r2SCAN+SOC gives holes in Sn2TeS6 (space group P-31m) (remark: The undoped crystal's own electrons and holes change the coefficient by 10 μV/K or more up to 10¹⁸ per cm³ at 900 K, and the second set's often at heavier doping and lower temperature too. Those values hang on the gap, and on giving electrons and holes the same relaxation time. r2SCAN usually makes a gap too narrow. HSE06 gives these bands a gap of 1.36 eV) a thermoelectric power (TEP) at 600 K with doping of 1e+18 per cubic centimetre of 630 μV K⁻¹, a thermoelectric power (TEP) at 600 K with doping of 1e+19 per cubic centimetre of 432 μV K⁻¹, a thermoelectric power (TEP) at 600 K with doping of 1e+20 per cubic centimetre of 240 μV K⁻¹ and a thermoelectric power (TEP) at 600 K with doping of 1e+21 per cubic centimetre of 90 μV K⁻¹.
r2SCAN+SOC gives holes in PbPdF4 (space group I4/mcm) (remark: The undoped crystal's own electrons and holes change the coefficient by 10 μV/K or more up to 10¹⁹ per cm³ at 900 K, and the second set's often at heavier doping and lower temperature too. Those values, of which some even have their sign reversed, hang on the gap, and on giving electrons and holes the same relaxation time. r2SCAN usually makes a gap too narrow. HSE06 gives these bands a gap of 2.87 eV; The holes are so heavy that they may hop rather than move in bands, which the calculation assumes) a thermoelectric power (TEP) at 600 K with doping of 1e+18 per cubic centimetre of 833 μV K⁻¹, a thermoelectric power (TEP) at 600 K with doping of 1e+19 per cubic centimetre of 634 μV K⁻¹, a thermoelectric power (TEP) at 600 K with doping of 1e+20 per cubic centimetre of 437 μV K⁻¹ and a thermoelectric power (TEP) at 600 K with doping of 1e+21 per cubic centimetre of 245 μV K⁻¹.
HSE06+SOC predicts that electrons in Ag2CdSiSe4 (space group I-42m) has a thermoelectric power (TEP) at 600 K with doping of 1e+18 per cubic centimetre of -340 μV K⁻¹, a thermoelectric power (TEP) at 600 K with doping of 1e+19 per cubic centimetre of -158 μV K⁻¹ and a thermoelectric power (TEP) at 600 K with doping of 1e+20 per cubic centimetre of -49 μV K⁻¹.
r2SCAN+SOC predicts that holes in BaCdAsF (space group P4/nmm, tetragonal) has a thermoelectric power (TEP) at 600 K with doping of 1e+18 per cubic centimetre of 606 μV K⁻¹, a thermoelectric power (TEP) at 600 K with doping of 1e+19 per cubic centimetre of 410 μV K⁻¹, a thermoelectric power (TEP) at 600 K with doping of 1e+20 per cubic centimetre of 224 μV K⁻¹ and a thermoelectric power (TEP) at 600 K with doping of 1e+21 per cubic centimetre of 83 μV K⁻¹.